Calculated properties

Crystal & Symmetry & Method & Remark & Most imaginary phonon frequency [cm-1] & Highest phonon frequency [cm-1] & Highest longitudinal phonon frequency at gamma [cm-1] \\
\hline
CoMgF$_5$ & No. 15 & r2SCAN+U & has imaginary modes & -73 & 719 & 719 \\